First-principles data

wollastonite (calcium metasilicate) [P-1], holes
functional: HSE06 + spin-orbit coupling
remark: The holes are so heavy that they may hop rather than move in bands, which the calculation assumes
Seebeck coefficient at 300 K and a carrier concentration of 1e+18 cm⁻³: 728 μV/K
Seebeck coefficient at 300 K and a carrier concentration of 1e+19 cm⁻³: 530 μV/K
Seebeck coefficient at 300 K and a carrier concentration of 1e+20 cm⁻³: 332 μV/K
Seebeck coefficient at 300 K and a carrier concentration of 1e+21 cm⁻³: 135 μV/K

SrAg4Sb2 [R-3m], electrons
functional: r2SCAN + spin-orbit coupling
remark: The undoped crystal's own electrons and holes change the coefficient by 10 μV/K or more up to 10²¹ per cm³ at 300 K, up to 10²¹ at 600 K and up to 10²¹ at 900 K, and the second set's often at heavier doping and lower temperature too. Those values hang on the overlap, and on giving electrons and holes the same relaxation time. r2SCAN can close a real gap. HSE06 gives these bands no gap
Seebeck coefficient at 300 K and a carrier concentration of 1e+18 cm⁻³: -10 μV/K
Seebeck coefficient at 300 K and a carrier concentration of 1e+19 cm⁻³: -10 μV/K
Seebeck coefficient at 300 K and a carrier concentration of 1e+20 cm⁻³: -11 μV/K
Seebeck coefficient at 300 K and a carrier concentration of 1e+21 cm⁻³: -15 μV/K

KScH2As2O8 [C2/c], electrons
functional: r2SCAN + spin-orbit coupling
Seebeck coefficient at 300 K and a carrier concentration of 1e+18 cm⁻³: -423 μV/K
Seebeck coefficient at 300 K and a carrier concentration of 1e+19 cm⁻³: -231 μV/K
Seebeck coefficient at 300 K and a carrier concentration of 1e+20 cm⁻³: -79 μV/K
Seebeck coefficient at 300 K and a carrier concentration of 1e+21 cm⁻³: -20 μV/K

BaLaCuTeS2 [Cmcm], holes
functional: HSE06 + spin-orbit coupling
Seebeck coefficient at 300 K and a carrier concentration of 1e+18 cm⁻³: 505 μV/K
Seebeck coefficient at 300 K and a carrier concentration of 1e+19 cm⁻³: 311 μV/K
Seebeck coefficient at 300 K and a carrier concentration of 1e+20 cm⁻³: 137 μV/K
Seebeck coefficient at 300 K and a carrier concentration of 1e+21 cm⁻³: 22 μV/K